Calculated properties

RbNaCdF6 [P312] by r2SCAN+SOC (remark: doubtful: a missing or small moment may come from starting with too little spin, or none) → formation enthalpy -2.03 eV per atom
MgCd5Pt4Au2 [I4/mmm] by r2SCAN → mean atomic volume 17.3 Å3/atom
alpha-dimagnesium tricarbide by r2SCAN → hole polaron coupling constant α 1.8, electron Fröhlich coupling constant 1.1
2H-niobium disulphide, initial structure trigonal prismatic 2H by rVV10 → stiffness matrix element C33 52.21 GPa, stiffness matrix element C44 4.54 GPa, energy per atom referenced to the P63/mmc structure 0.39 meV/atom, Hill-averaged Poisson ratio 0.325
MgCdSeS [P3m1] by r2SCAN+rVV10 and r2SCAN → largest thickness-shear coupling k² 6.3 %, largest effective transverse piezoelectric coefficient of a clamped film 0.44 C m⁻², maximum thin-film energy harvesting figure of merit 2.7 GPa
(S4)(S6)(As4O6)2 [Cm], (112) surface by r2SCAN+rVV10 → E_surf 0.11 J m-2
KC6O3NH2Cl2 [P-1] by r2SCAN + SOC → electrical conductivity per relaxation time σ/τ of the undoped material in its most conductive direction at 900 K 0.0017 ×10¹⁸ per Ω m s, σ_2/τ (undoped, 900 K) 0.00068 ×10¹⁸ per Ω m s
Sr3Zn2Ga9 [Immm] by r2SCAN → imaginary part of the interband dielectric function at 3 eV 15, imaginary part of the interband dielectric function at 5 eV 4.8